First-principles data

WC run on Au4O3 (I41/amd, #141) (remark: doubtful: it includes the strain energy of another functional's geometry) finished: E_form = 0.1 eV per atom